Simulation summary

## HgTiHf (No. 129)
PET-OMAD-S (machine-learned potential) results
lowest zone-centre optic mode frequency (negative when imaginary): 60.92 cm^-1

## Ru3As2 (P-3m1), on the lattice of Ru3P2
PBEsol results
lowest zone-centre optic mode frequency (negative when imaginary): 158.3 cm^-1

## ZnLiSO₄F (No. 15)
SevenNet-l3i5 (machine-learned potential) results
lowest zone-centre optic mode frequency (negative when imaginary): -128.6 cm^-1

## Si₇Ge₉ (No. 156)
r2SCAN results
lowest zone-centre optic mode frequency (negative when imaginary): 39.46 cm^-1

## AlAgS₂ (No. 166)
r2SCAN+D4 results
lowest zone-centre optic mode frequency (negative when imaginary): 65.72 cm^-1
mean electronic dielectric constant ε_∞: 6.412
direction-averaged n(0): 2.532
optical anisotropy Δn (n_e − n_o): 0.245
lab value: AlAgS2 (chalcopyrite, I-42d): refractive index 2.3

## CuBC4N4 (P-43m)
PBEsol results
lowest zone-centre optic mode frequency (negative when imaginary): 89.28 cm^-1
mean electronic dielectric constant ε_∞: 3.265
direction-averaged n(0): 1.807
optical anisotropy Δn (n_e − n_o): 0.000

## AlGaZnS₂O₂ (No. 5), +2% biaxial strain in the (001) plane
PBEsol results
lowest zone-centre optic mode frequency (negative when imaginary): 102.8 cm^-1

## HfSn2S3Se3 (P3m1)
r2SCAN+D3(BJ) results
lowest zone-centre optic mode frequency (negative when imaginary): 19.12 cm^-1

## HfV2SiC4 (P3m1), on the lattice of HfCr2SiC4
r2SCAN results
lowest zone-centre optic mode frequency (negative when imaginary): 87.00 cm^-1

## PtTi₂ZrO (No. 140)
PBEsol results
lowest zone-centre optic mode frequency (negative when imaginary): 80.08 cm^-1
phonon-limited in-plane resistivity ρ_ab at 300 K: 66.95 uOhm cm
c-axis electron-phonon resistivity at 300 K: 55.10 uOhm cm
electron-phonon coupling strength λ: 0.533
average distance an electron travels between collisions at 300 K: 2.721 nm

## RhPd7 (Fm-3m)
MACE-MPA-0 (machine-learned potential) results
lowest zone-centre optic mode frequency (negative when imaginary): 91.98 cm^-1

## wurtzite InN (No. 186), +3% shear strain between [1-100] and [0001]
PET-OMAD-S (machine-learned potential) results
lowest zone-centre optic mode frequency (negative when imaginary): 79.96 cm^-1